Calculated properties

According to r2SCAN meta-GGA, tetragonal ZnInGaS$_4$ (space group #82) (evaluated at temperature T = 300 K) has a lattice thermal conductivity (a) of 9.3 W/(m K), a lattice thermal conductivity (b) of 9.3 W/(m K) and a lattice thermal conductivity (c) of 12 W/(m K).

At the optB88-vdW level, cubic ordered BaZr$_{0.5}$Ti$_{0.5}$O$_3$ (space group #225) (+1.5% [111] uniaxial strain) shows an energy relative to the unstrained cell of 2.510 meV/atom and a uniaxial stress, positive in tension of 3.794 GPa.